- alpha-trilithium nitride: HSE06 conventional cell volume 43.07 Å³, number of atoms in the cell 4
- Fe2Pt3Ni4 in C2/m: PET-OMat-S (machine-learned potential) unit cell volume 230.1 Å³, number of atoms in the cell 18